{"formula": "PuBaCs2O6", "sg": "Fm-3m, No. 225", "xc": "r²SCAN", "ΔE_hull [meV atom⁻¹]": 55, "cohesive energy [eV atom⁻¹]": 4.68, "density [g/cm3]": 6.26, "SOC-corrected formation energy [eV atom⁻¹]": -2.386}
{"formula": "KC2O2N7", "sg": "P21/c, No. 14", "xc": "r²SCAN", "ΔE_hull [meV atom⁻¹]": 602, "cohesive energy [eV atom⁻¹]": 4.58, "density [g/cm3]": 1.90}
{"formula": "hydroxylborite (Mg3BO6H3)", "xc": "r²SCAN", "ΔE_hull [meV atom⁻¹]": 11, "cohesive energy [eV atom⁻¹]": 5.01, "density [g/cm3]": 2.74}
{"formula": "AgCdGaTe3", "sg": "Cm", "xc": "r2SCAN+rVV10", "ΔE_hull [meV atom⁻¹]": 22, "cohesive energy [eV atom⁻¹]": 2.86, "density [g/cm3]": 5.88, "SOC-corrected formation energy [eV atom⁻¹]": -0.344}
{"formula": "Mo2KSbO8", "sg": "P-1, No. 2", "xc": "r²SCAN", "ΔE_hull [meV atom⁻¹]": 0.0, "cohesive energy [eV atom⁻¹]": 5.15, "density [g/cm3]": 4.29, "SOC-corrected formation energy [eV atom⁻¹]": -2.030}
{"formula": "RuAg2O4", "sg": "Pnma, No. 62", "xc": "r²SCAN", "ΔE_hull [meV atom⁻¹]": 0.0, "cohesive energy [eV atom⁻¹]": 3.96, "density [g/cm3]": 6.97}
{"formula": "UCdBa2S5", "sg": "Cmc21, No. 36", "xc": "r2SCAN+rVV10", "ΔE_hull [meV atom⁻¹]": 2, "cohesive energy [eV atom⁻¹]": 4.93, "density [g/cm3]": 5.43, "SOC-corrected formation energy [eV atom⁻¹]": -1.916}
{"formula": "C12H9Cl3INO", "sg": "P-1", "xc": "r2SCAN+rVV10", "ΔE_hull [meV atom⁻¹]": 273, "cohesive energy [eV atom⁻¹]": 4.81, "density [g/cm3]": 1.98, "SOC-corrected formation energy [eV atom⁻¹]": -0.122}
{"formula": "PuBe2CsF8", "sg": "C2, No. 5", "xc": "r2SCAN+U", "ΔE_hull [meV atom⁻¹]": 55, "density [g/cm3]": 4.77}
{"formula": "Ba3AgNb2O9", "sg": "C2/m", "xc": "r²SCAN", "ΔE_hull [meV atom⁻¹]": 24, "cohesive energy [eV atom⁻¹]": 5.94, "density [g/cm3]": 6.48}
{"formula": "lanthanum tribromide (LaBr3)", "sg": "Cmcm, No. 63", "xc": "r2SCAN+rVV10", "ΔE_hull [meV atom⁻¹]": 15, "cohesive energy [eV atom⁻¹]": 4.45, "density [g/cm3]": 5.13, "observed": "LaBr3 (P63/m): cohesive energy 4.32 eV per atom (heats of formation), density 5.06 g/cm³"}
{"formula": "Gd2Zn2SbAsO2", "sg": "P4mm", "xc": "r²SCAN", "ΔE_hull [meV atom⁻¹]": 7, "cohesive energy [eV atom⁻¹]": 4.67, "density [g/cm3]": 7.48, "SOC-corrected formation energy [eV atom⁻¹]": -1.912}